Calculated properties

* Ni1 O8 S2 Sr1 (R-3): r2SCAN+U elastic constant (C15) 1.6 GPa
* Ca3 Ce2 N6 Pu1 (C2/m): r²SCAN electron density of states mass 10 m_e, effective density of conduction states at 300 K 8.1e+20 per cm³, distance to the next conduction band of its spin 0.01 eV, distance to the conduction bottom of the other spin 0.14 eV, hole mass 1.7 m_e, hole density of states mass 1.5 m_e
* EuMnSbF (P4/nmm), 151Eu Mössbauer spectrum: r²SCAN isomer shift against EuF3 (Eu) -13.2 mm/s, quadrupole coupling (Eu) 7.62 mm/s, field gradient Vzz (Eu) 6.06 ×10²¹ V/m², field gradient's asymmetry (Eu) 0.22
* MgZn3O4 (Pmc21), N substituting for O (site 3 of 4), 1 in 16: r²SCAN net spin moment of the cell 1 μB, largest spin moment on one atom 0.585 μB